Calculated properties

compound; theory; remark; result; experiment
P-3m1 SnSe2(0001) on R-3 CrCl3(0001); r2SCAN+rVV10; -; "interfacial work of separation 0.200 J/m^2; shortest interfacial contact distance 3.50 Å; dipole-induced potential shift at the interface -0.00438 eV"; -
Pmmn ruthenium diboride (001)/I4/mmm hafnium dihydride (101) interface; r2SCAN+rVV10; -; "interfacial work of separation 3.74 J/m^2; shortest interfacial contact distance 1.74 Å; contact potential across the interface -0.23 eV"; -
titanium disilicide (010) (C49 type) with an iridium(111) overlayer; r2SCAN+rVV10; this method failed its lab check; "interfacial work of separation 4.56 J/m^2; interfacial work of adhesion (bounded above by 2γ of the metal) 4.56 J/m^2; contact angle θ 55 deg"; -
P-4m2 AlInAs2(100) [zincblende (110)]/F-43m cadmium sulfide (110) interface; r2SCAN+rVV10; -; "interfacial work of separation 1.57 J/m^2; shortest interfacial contact distance 2.31 Å; dipole-induced energy shift at the interface 0.14 eV"; -
Fm-3m barium oxide (100)/F-43m cadmium telluride (110) interface; r2SCAN+rVV10; -; "interfacial work of separation 0.466 J/m^2; shortest interfacial contact distance 2.18 Å; dipole-induced potential shift at the interface -2.07 eV"; -
P42/nmc zirconia(001)/C2221 Y3TaO7(010) interface, fit 2; r2SCAN+rVV10; -; "interfacial work of separation 1.68 J/m^2; shortest interfacial contact distance 2.12 Å; dipole-induced potential shift at the interface -0.193 eV"; -
scheelite-structured barium tungstate (101) with a cobalt(0001) overlayer; r2SCAN+rVV10; this method failed a lab check: a work of adhesion's change between two substrates; "interfacial work of separation 0.55 J/m^2; interfacial work of adhesion (bounded above by 2γ of the metal) 0.55 J/m^2; contact angle θ 142 deg"; -
Immm Nb3B4(001)/Fm-3m silver(100) interface; r2SCAN+rVV10; -; "interfacial work of separation 2.59 J/m^2; shortest interfacial contact distance 2.73 Å; contact potential across the interface -0.31 eV"; -
R-3m RbPrSe2(10-14)/I4/mmm Ca4As2O(001) interface; r2SCAN+rVV10; -; "interfacial work of separation 1.11 J/m^2; shortest interfacial contact distance 2.83 Å; dipole-induced potential shift at the interface 0.13 eV"; -
I4/mcm copper dialuminide (101)/Pnma copper antimony disulfide (001) interface; r2SCAN+rVV10; this method failed a lab check: work of separation; interfacial work of separation 1.23 J/m^2; -
alumina(11−20) (corundum type) with a platinum(111) overlayer; r2SCAN+rVV10; this method failed a lab check: a work of adhesion's change between two substrates; "interfacial work of separation 1.17 J/m^2; interfacial work of adhesion (bounded above by 2γ of the metal) 1.17 J/m^2; contact angle θ 116 deg"; Pt on Al2O3: work of adhesion = 1.817 J/m² (solid metal, grain boundary groove)
Pnma Ca2Sn(100) on Cmc21 Si2N2O(110); r2SCAN+rVV10; -; "interfacial work of separation 2.32 J/m^2; shortest interfacial contact distance 2.42 Å; dipole-induced potential shift at the interface -1.08 eV"; -
Pnma platinum silicide (100)/I-42d CuBSe2(110) interface; r2SCAN+rVV10; this method failed a lab check: work of separation; interfacial work of separation 1.04 J/m^2; -
Pnma nickel monosilicide (001)/Fm-3m Co2FeAl(110) interface; r2SCAN+rVV10; -; "interfacial work of separation 3.40 J/m^2; shortest interfacial contact distance 2.18 Å; contact potential across the interface -0.32 eV"; -
P6/mmm niobium diboride (11-20)/P-3m1 hafnium diselenide (0001) interface; r2SCAN+rVV10; this method failed a lab check: work of separation; interfacial work of separation 0.85 J/m^2; -
P21/m Ta2Se3(10-1)/P42/nmc hafnium oxide (100) interface; r2SCAN+rVV10; this method failed a lab check: work of separation; interfacial work of separation 0.721 J/m^2; -